formula	space group	case	functional	remark	result
film of Mg(0001) (P6_3/mmc) on LiF(100) (Fm-3m)	-	-	r²SCAN+rVV10	this method failed a lab check: work of separation	work of interfacial separation 0.215 J m⁻²
Bi2Te2S	#11	-	r²SCAN+rVV10	-	46 component of the elastic stiffness tensor in Voigt notation 10.1 GPa
Sr2CaMg	P4mm	-	r2SCAN	-	ΔE_hull 38 meV/atom; crystal binding energy relative to isolated atoms 1.86 eV/atom; density 2.28 g/cc
Bi3SnLa8Te4	#166	-	r²SCAN+rVV10	-	d_NN(La–Sn) 3.22 Å; d_NN(La–Bi) 3.26 Å; d_NN(La–Te) 3.28 Å
AlRh2W	#123	-	r2SCAN	-	compression modulus 264 GPa
Co2NbIn	Fm-3m	-	r2SCAN	-	density 9.34 g/cc; decomposition energy (negative if stable) -48 meV/atom; crystal binding energy relative to isolated atoms 4.70 eV/atom; total DOS at the Fermi energy 0.21 per eV per atom
ReCuF6	#2	-	r²SCAN shifted to the HSE06 gap	-	refractive index extrapolated to infinite wavelength 2.07; electronic dielectric constant 4.30; refractive index at 589 nm 3.07; optical birefringence (λ → ∞) 0.720; birefringence (λ = 589 nm) 2.257; photon energy at which the direct absorption coefficient reaches 1 μm⁻¹ 2.21 eV
Mo2As3	#12	(001)-plane biaxial strain: -1.6%	r²SCAN+SOC	-	density of states within about 0.2 eV of the Fermi energy 0.370 states/eV per atom
calcium orthovanadate	#12	-	r2SCAN	-	mean atoms-in-molecules (AIM) basin volume for Ca 12.1 Å³; mean atoms-in-molecules (AIM) basin volume for V 7.2 Å³; mean atoms-in-molecules (AIM) basin volume for O 14.7 Å³
Zr2Ir3PtSi4	P-4m2	-	r2SCAN	-	modulus of rigidity (G) 65.3 GPa; Young modulus 178 GPa; Poisson coefficient 0.37; density 11.2 g/cc; hydrostatic bulk modulus 220 GPa; Ranganathan–Ostoja-Starzewski anisotropy index 0.60
ScPd2F8	#12	-	HSE06	-	maximum absolute site-projected moment within Pd spheres 0.31 μB
(110) chalcopyrite CuBSe2 surface	#122	-	r2SCAN	-	surface energy 0.3 J m⁻²
Na4Mn5O12	C2/c	-	r2SCAN	-	density 4.02 g/cc; decomposition energy (negative if stable) 54 meV/atom; crystal binding energy relative to isolated atoms 4.60 eV/atom
tetragonal strontium hafnate	#140	iron in an interstitial position	r²SCAN, against HSE06's band edges	-	donor depth below E_c 1.46 eV; acceptor ionisation energy (E_A − E_V) 4.82 eV; depth ΔE of the deepest defect level from the closer of E_c and E_v 2.31 eV
film of Li(110) (Im-3m) on IrGe4(10-10) (P3_121)	-	-	r²SCAN+rVV10	-	work of interfacial separation 2.20 J m⁻²; minimum atom–atom distance between film and substrate 2.42 Å; work function of Li minus that of IrGe4 -1.39 eV
Ba2Sc2B4O11	#15	magnesium incorporated on the scandium sublattice, crystallographic site 4a located at 0, 0, 0	r²SCAN with HSE06 band edges	further charges may be stable	(0/-1) acceptor level above the valence band 1.35 eV; (0/-1) acceptor level below the conduction band 3.97 eV
SrCa2Cu6	P6/mmm	-	r2SCAN	-	bare plasma frequency ω_pl 5.45 eV; √⟨v_F²⟩ 7.73 ×10⁵ m/s; figure of merit ρ_0λ 13.4 ×10⁻¹⁶ Ω m²; lowest Drude plasma frequency 4.48 eV; maximum plasma frequency 5.87 eV; figure of merit ρλ along the optimal transport axis 11.7 ×10⁻¹⁶ Ω m²
Au2SrBa4S7O	#8	biaxially strained by +3% in the (100) plane, cell otherwise fixed	HSE06	without LO-TO splitting	highest optical phonon frequency at Γ 502 1/cm
(20-21) Cd2Ag3Ba surface	#191	-	r2SCAN	-	workfunction 3.2 eV
HgMgLi2F6	#146	+3% strain applied along the [0001] axis	r2SCAN	-	avg. transverse strain ε_T -0.602 %
rutile titanium dioxide	#136	oxygen-vacancy-assisted migration of oxygen-site chlorine, q=+3	r2SCAN	-	3D migration energy barrier E_m 1.75 eV; energy of the highest-lying transition state in which the impurity atom moves 0.51 eV
AgPd4Sc	#12	-	r2SCAN	-	bare plasma frequency ω_pl 4.40 eV; √⟨v_F²⟩ 5.73 ×10⁵ m/s; figure of merit ρ_0λ 16.1 ×10⁻¹⁶ Ω m²; lowest Drude plasma frequency 3.47 eV; maximum plasma frequency 5.20 eV; figure of merit ρλ along the optimal transport axis 12.1 ×10⁻¹⁶ Ω m²
HgAg2SiSeS3	#8	electron carriers	r²SCAN with spin–orbit coupling	The undoped crystal's own electrons and holes change the coefficient by 10 μV/K or more up to 10¹⁸ per cm³ at 900 K, and the second set's often at heavier doping and lower temperature too. Those values hang on the gap, and on giving electrons and holes the same relaxation time. r2SCAN usually makes a gap too narrow. HSE06 gives these bands a gap of 1.33 eV	Seebeck coefficient α for a doping density of 1e+18/cm³ at 600 K -374 uV/K; Seebeck coefficient α for a doping density of 1e+19/cm³ at 600 K -190 uV/K; Seebeck coefficient α for a doping density of 1e+20/cm³ at 600 K -72 uV/K
C3H4N8O4	#2	-	r²SCAN+rVV10 shifted to the HSE06 gap	-	refractive index at 589 nm at 29° to the c axis 1.63; index of refraction at 589 nm along a principal axis tilted 36° from b 1.74; principal refractive index at 589 nm (52° from a) 1.90